Crystal	Space group	Case	Method	Result
CuSeO4·H2O	P-1	at 300 K	r2SCAN meta-GGA	third-order force as a percentage of the second-order force for classical thermal displacements 18
SrCaCoF7	Pnma, #62	absolute temperature 300 K	r2SCAN+U	third-order force as a percentage of the second-order force for classical thermal displacements 21; percent 4-phonon contribution to τ⁻¹ of heat-carrying phonons 25; percentage of κ_lat carried by phonon coherences 53
MnMoSe4	P-6m2, #187	absolute temperature 600 K	r2SCAN+rVV10	third-order force as a percentage of the second-order force for classical thermal displacements 19; percent 4-phonon contribution to τ⁻¹ of heat-carrying phonons 8; percentage of κ_lat carried by phonon coherences 0.00
Zr3Al4C6	R-3m, #166	absolute temperature 600 K	r2SCAN meta-GGA	third-order force as a percentage of the second-order force for classical thermal displacements 17; percent 4-phonon contribution to τ⁻¹ of heat-carrying phonons 7; percentage of κ_lat carried by phonon coherences 4
HfV2F8	C2/m	at 600 K	r2SCAN+U	third-order force as a percentage of the second-order force for classical thermal displacements 29; percent 4-phonon contribution to τ⁻¹ of heat-carrying phonons 22; percentage of κ_lat carried by phonon coherences 22
MgZn2BeO4	I-42m, #121	absolute temperature 600 K	r2SCAN meta-GGA	third-order force as a percentage of the second-order force for classical thermal displacements 26; percent 4-phonon contribution to τ⁻¹ of heat-carrying phonons 10; percentage of κ_lat carried by phonon coherences 4
CrZr3S8	R-3m, #166	absolute temperature 300 K	r2SCAN+rVV10	third-order force as a percentage of the second-order force for classical thermal displacements 19; percent 4-phonon contribution to τ⁻¹ of heat-carrying phonons 10; percentage of κ_lat carried by phonon coherences 3
La2Zn2SbAsO2	P4mm, #99	absolute temperature 600 K	r2SCAN meta-GGA	third-order force as a percentage of the second-order force for classical thermal displacements 26; percent 4-phonon contribution to τ⁻¹ of heat-carrying phonons 14; percentage of κ_lat carried by phonon coherences 9
Eu2GeOsO8	C2, #5	absolute temperature 300 K	r2SCAN meta-GGA	third-order force as a percentage of the second-order force for classical thermal displacements 16; percent 4-phonon contribution to τ⁻¹ of heat-carrying phonons 4; percentage of κ_lat carried by phonon coherences 6
La3BiO3	C2/m, #12	absolute temperature 600 K	r2SCAN meta-GGA	third-order force as a percentage of the second-order force for classical thermal displacements 23; percent 4-phonon contribution to τ⁻¹ of heat-carrying phonons 12; percentage of κ_lat carried by phonon coherences 23
SrLaAl3O7	Cmm2, #35	absolute temperature 300 K	r2SCAN meta-GGA	third-order force as a percentage of the second-order force for classical thermal displacements 15; percent 4-phonon contribution to τ⁻¹ of heat-carrying phonons 11; percentage of κ_lat carried by phonon coherences 18
La2FeAlO6	R-3, #148	absolute temperature 300 K	r2SCAN+U	third-order force as a percentage of the second-order force for classical thermal displacements 13; percent 4-phonon contribution to τ⁻¹ of heat-carrying phonons 17; percentage of κ_lat carried by phonon coherences 13
MgNiMn3O8	R-3m, #166	absolute temperature 600 K	r2SCAN+U	third-order force as a percentage of the second-order force for classical thermal displacements 19; percent 4-phonon contribution to τ⁻¹ of heat-carrying phonons 7; percentage of κ_lat carried by phonon coherences 7
monoclinic cobalt metagermanate	-	absolute temperature 600 K	r2SCAN+U	third-order force as a percentage of the second-order force for classical thermal displacements 21; percent 4-phonon contribution to τ⁻¹ of heat-carrying phonons 9; percentage of κ_lat carried by phonon coherences 14
ZrMoO4	C2/m, #12	absolute temperature 300 K	r2SCAN+U	third-order force as a percentage of the second-order force for classical thermal displacements 14; percent 4-phonon contribution to τ⁻¹ of heat-carrying phonons 5; percentage of κ_lat carried by phonon coherences 2
K3Ca2RuO6	C2/m, #12	absolute temperature 600 K	r2SCAN meta-GGA	third-order force as a percentage of the second-order force for classical thermal displacements 25; percent 4-phonon contribution to τ⁻¹ of heat-carrying phonons 15; percentage of κ_lat carried by phonon coherences 16